r2SCAN gives KAcSn2O6 (I-42m, #121) a unit cell volume (20 atoms) of 271.2 Å³.
PET-MAD-S 1.6 (machine-learned potential) predicts that orthorhombic TiPd martensite has a volume of the conventional unit cell (Z = 2) of 61.75 Å³.
PBE+U predicts that CoNi3Mn4O12 (C2/m, #12) has a volume of the conventional unit cell (40 atoms) of 386.4 Å³.
r2SCAN+rVV10 gives TiSi2N4 (Pnma) a volume of the conventional unit cell of 314.4 Å³, a number of atoms in the cell of 28 and a volume per atom of 11.23 Å³.